First-principles data

NbFeB2 (space group Pnma), double counting: fixed, bands: pbesol, kelvin: 300
functional: PBEsol+DMFT at 300 K with a fixed double counting
magnetic-ion character at the poorer band edge in DMFT, set to 0 if gapless or if a wide band determines the gap: 0.00 %

CoNi5 (space group P-62m), double counting: fixed, bands: r2scan, kelvin: 600
functional: r2SCAN+DMFT at 600 K with a fixed double counting
magnetic-ion character at the poorer band edge in DMFT, set to 0 if gapless or if a wide band determines the gap: 0.00 %
DMFT average long-lived local moment per Co atom: 1.13 μB